First-principles data

Task: estimate the r²SCAN shifted to the HSE06 gap result for CaHfO3 in Imma.
Answer: n(0) 1.95, electronic part of the relative permittivity (εel) 3.82, optical constant n at 589 nm 1.99, long-wavelength birefringence 0.019, birefringence at 589 nm 0.019 and Abbe coefficient 44

Task: estimate the r²SCAN+rVV10 result for a-SiAlPMgOx (Si:Al:P:Mg = 62:18:13:7) (remark: a learned potential made the glass; this method failed its lab check; its conductivities tend to be low).
Answer: κAF at 100 K 0.448 W/(m·K), κAF at 150 K 0.620 W/(m·K), κAF at 200 K 0.740 W/(m·K), κAF at 250 K 0.827 W/(m·K), κAF at 400 K 0.982 W/(m·K) and κAF at 500 K 1.04 W/(m·K)

Task: estimate the r²SCAN result for Ag₁₂Zn₃Ga in P4/mmm, #123.
Answer: gallium 4p occupation number per atom 2.6 and centre of gravity of the occupied Ga 4p states with respect to the Fermi energy -3.35 eV

Q: What does r²SCAN give for LaRu₂Al₂B in P4/mmm, #123?
A: The CIELAB lightness L* is 71, the a* coordinate in CIELAB color space is 2, the b* value is 4 and the CIELAB chroma C* is 4.

Q: What does r²SCAN give for Ni₆Cu₅Al in Immm, #71?
A: The volume is 11.0 Å^3/atom.

Task: estimate the r²SCAN with HSE06 band edges result for the point defect Va(Sn) in magnesium tin nitride (MgSnN₂) in Pna2₁, #33.
Answer: triple donor level (3+/2+) above Ev 0.42 eV and triple donor level (3+/2+) below Ec 1.85 eV

Task: estimate the r²SCAN+rVV10 result for CoAl (110) on a Ni₂Si (210) substrate.
Answer: separation work 3.93 J/m^2, work of adhesion (limited to the metal's work of cohesion) 3.93 J/m^2, contact angle 62 ° and interlayer distance at the interface 1.80 angstrom

Task: estimate the r²SCAN result for SrCaPt4Sb4 in P4/nmm (2 + 2 superlattice).
Answer: density of electronic states g(E) within roughly 0.4 eV on either side of the Fermi level 0.446 states/eV per atom

Q: What does r²SCAN+rVV10 give for Sn(HF2)F3 in C2/c?
A: The calculated minimum direct band gap is 5.02 eV and the calculated band gap in the presence of spin-orbit coupling is 5.02 eV.

Q: What does r²SCAN+rVV10 give for Ca₃PbSe₄ in I4/mmm, #139?
A: The D_calc is 5.00 g/cc, the energy above the convex hull of competing phases is 12 meV atom⁻¹ and the crystal binding energy relative to isolated atoms is 4.48 eV per atom.

Q: What does r²SCAN give for Sn2Ta2O7 in C2/m (+3% biaxial strain in the (001) plane, other dimensions held)?
A: The hole eff. mass (directional harmonic avg.) is 0.984 m_e, the strain energy is 15.83 meV atom⁻¹ and the mean biaxial stress (tension positive) is 5.921 GPa.

Task: estimate the r²SCAN+U result for Na2VF5 in C2/c.
Answer: EFG tensor eigenvalue Vzz for Na -0.61 ×10²¹ V/m², quadrupole asymmetry parameter for sodium 0.19, Na quadrupolar coupling magnitude 1.54 MHz, highest nuclear quadrupole resonance frequency of sodium 0.775 MHz, EFG tensor eigenvalue Vzz for V -6.15 ×10²¹ V/m² and quadrupole asymmetry parameter for vanadium 0.15

Q: What does r²SCAN give for Ba₂Ag in I4/mmm, #139?
A: The lattice constant a is 4.140 angstrom, the c-axis length is 15.31 angstrom, the D_calc is 4.841 g/cc, the average nearest-neighbor distance is 3.511 angstrom and the shortest interatomic contact is 3.511 angstrom.

Q: What does r²SCAN+rVV10 give for high-temperature hexagonal BaAl₂O₄ (101̄0) grown on cubic Si (111), fit 2?
A: The d_min (film–substrate) is 1.70 angstrom.

Q: What does r²SCAN with HSE06 band edges give for Al on Mg's site in MgMoN2 in P63/mmc (remark: further charges may be stable)?
A: The donor level (+/0) above Ev is 1.20 eV and the donor level (+/0) below Ec is 0.04 eV.

Task: estimate the r²SCAN result for La₆ZnAl₃ in P2₁/m, #11.
Answer: formation enthalpy -0.31 eV per atom

Q: What does HSE give for Mn₃O₅F in C2/m, #12?
A: The magnitude of the largest Mn magnetic moment within atomic spheres is 3.15 μ_B and the magnitude of the largest O magnetic moment within atomic spheres is 0.10 μ_B.

Q: What does r²SCAN give for ZrIr₂Pd in P4/mmm, #123?
A: The density of electronic states g(E) within roughly 0.2 eV on either side of the Fermi level is 0.630 states/eV per atom, the average Fermi velocity is 5.011 10⁵ m/s, the free-carrier plasma energy averaged over all directions is 5.595 eV, the unscreened plasma energy in the basal plane is 5.846 eV, the bare c-axis plasma frequency ωp,c is 5.056 eV and the orientation-averaged ρλ product is 9.379 10⁻¹⁶ Ω m².

Task: estimate the rMS-RPBEl result for Tl₄Se₅Te in I4/m, #87 (1.5 GPa).
Answer: density of electronic states g(E) within roughly 0.2 eV on either side of the Fermi level 0.508 states/eV per atom

Task: estimate the MACE-MPA-0 (machine-learned potential) result for Ta₂Se₅ in C2/c, #15.
Answer: volume 25.5 Å^3/atom

Q: What does r²SCAN+rVV10 give for rhombohedral NiS (101̄1) grown on bct In (101)?
A: The d_min (film–substrate) is 2.56 angstrom.

Task: estimate the r²SCAN result for CaIr2ZnSi in P4/nmm.
Answer: average imaginary part of the interband relative permittivity (800–2500 nm) 35

Q: What does r²SCAN+rVV10 give for cesium antimony iodide (Cs₃Sb₂I₉) in P6₃/mmc, #194?
A: The mean Bader effective charge QB of Cs is 0.85 e, the mean Bader effective charge QB of Sb is 1.04 e and the mean Bader effective charge QB of I is -0.51 e.

Q: What does r²SCAN shifted to the HSE06 gap give for La₂CF₂ in P3̄m1, #164?
A: The calculated onset energy in excess of the band gap Eg is 0.06 eV, the threshold energy for direct absorption of 10 per micrometer is 1.91 eV, the direct-transition absorption coefficient α(589 nm) is 15 per μm and the ideal solar cell efficiency η (thickness L = 0.5 μm, direct absorption) is 29.5 %.